DFT results

## Ca5Ge3O11 (space group P-1), N-for-O substitution (NO), site 2i at 0.37 0.34 0.42
r2SCAN with HSE06 band edges results
FWHM at room temperature of the luminescence from electron capture by a centre of charge 0: 0.73 eV

## AsCuGa2S2 (space group I-4m2), Co-for-Cu substitution (CoCu)
r2SCAN with HSE06 band edges results
remark: further charges may be stable
emission FWHM at room temperature for hole capture in charge state 0: 0.25 eV

## M'-lutetium orthotantalate (space group P2/c), Ta-on-Lu antisite (TaLu)
r2SCAN with HSE06 band edges results
emission FWHM at room temperature for hole capture in charge state +1: 0.62 eV

## sphene (calcium titanosilicate) (space group C2/c), interstitial H (H_i)
r2SCAN with HSE06 band edges results
remark: further charges may be stable
emission FWHM at room temperature for hole capture in charge state 0: 0.72 eV